Formula  Space group  Case  Functional  Remark  Result
Ca5NbN4F2  Amm2  -  r²SCAN  -  G 34.0 GPa; elastic modulus (E) 88.1 GPa; lateral contraction ratio ν 0.29; crystallographic density D_x 3.32 g cm⁻³; bulk modulus B 70.9 GPa; universal anisotropy index A^U 0.79
Rb2AsBr5  I4mm  -  PBEsol  -  frequency of the lowest Γ-point optical mode (negative values denote imaginary frequencies) 17.90 1/cm; relative permittivity ε_r (electronic contribution, averaged over directions) 3.603; zero-frequency electronic refractive index (directional average) 1.898; birefringence (n_e − n_o) -0.211
monoclinic barium peroxide (BaO2)  C2/c  missing Ba atom  r²SCAN with HSE06 band edges  further charges may be stable  number of unpaired electrons in the -1 charge state 1; number of unpaired electrons in the -2 charge state 0.00
cubic YMgAgCd  F-43m  -  r²SCAN  -  optical dielectric constant (real part, 633 nm) -3.2; absorptive part ε_2 of the complex permittivity for 633 nm light 6.6
tetragonal LaMgPt2Ga  I-4m2  -  r²SCAN  -  EFG tensor eigenvalue V_zz for La 12.1 ×10²¹ V/m²; EFG asymmetry parameter η at the La site 0.00; magnitude of the La quadrupole coupling constant 60.0 MHz; La NQR frequency ν_NQR (highest line) 12.9 MHz; EFG tensor eigenvalue V_zz for Mg -0.12 ×10²¹ V/m²; EFG asymmetry parameter η at the Mg site 0.00
cubic NiIrCuGa  F-43m  (100) surface, top layer a half-occupied layer of CuGa, then NiIr  r²SCAN  -  directionally averaged tensile surface stress 3.5 N/m
SrCa2IrO5  Immm  -  r²SCAN shifted to the HSE06 gap  -  a-axis refractive index at 589 nm 0.04; refractive index along the b axis at 589 nm 2.10; c-axis refractive index at 589 nm 2.13
rhombohedral Ca3CoScO6  R-3c  -  r²SCAN+U  -  phonon contribution to the Helmholtz free energy (T = 50 K) 66 meV atom⁻¹; phonon contribution to the Helmholtz free energy (T = 100 K) 65 meV atom⁻¹; phonon contribution to the Helmholtz free energy (T = 200 K) 58 meV atom⁻¹; phonon contribution to the Helmholtz free energy (T = 298 K) 44 meV atom⁻¹; phonon contribution to the Helmholtz free energy (T = 600 K) -37 meV atom⁻¹; phonon contribution to the Helmholtz free energy (T = 1000 K) -199 meV atom⁻¹
trigonal MgGeTeO6  P-31c  N replacing O  DD-RSH-CAM  -  ε(+3/+2) − E_v 2.23 eV; E_c − ε(+3/+2) 4.36 eV; ε(0/−1) − E_v 4.54 eV; E_c − ε(0/−1) 2.05 eV
Li3AlMo2O6(AsO4)2  P-1  -  r²SCAN  -  EFG tensor eigenvalue V_zz for Al -0.98 ×10²¹ V/m²; EFG asymmetry parameter η at the Al site 0.75; magnitude of the Al quadrupole coupling constant 3.49 MHz; Al NQR frequency ν_NQR (highest line) 0.963 MHz; EFG tensor eigenvalue V_zz for Mo -5.39 ×10²¹ V/m²; EFG asymmetry parameter η at the Mo site 0.98
cubic inverse perovskite Ca3GeO  -  p-type conduction  r²SCAN + SOC  The undoped crystal's own electrons and holes change the coefficient by 10 μV/K or more up to 10¹⁹ per cm³ at 600 K and up to 10¹⁹ at 900 K, and the second set's often at heavier doping and lower temperature too. Those values hang on the gap, and on giving electrons and holes the same relaxation time. r2SCAN usually makes a gap too narrow. HSE06 gives these bands a gap of 0.44 eV  peak relaxation-time-normalized power factor at 300 K 5.0 ×10¹⁰ W/(m K² s); peak relaxation-time-normalized power factor at 600 K 16 ×10¹⁰ W/(m K² s); peak relaxation-time-normalized power factor at 900 K 32 ×10¹⁰ W/(m K² s)
cubic TiNbZn4  F-43m  ε_biax = -4.5% in the (001) plane  PBEsol+DMFT  -  max. long-lived d moment (PM state) 0.373 μ_B; maximum instantaneous local moment of a d shell 1.821 μ_B; quasiparticle mass enhancement 1.245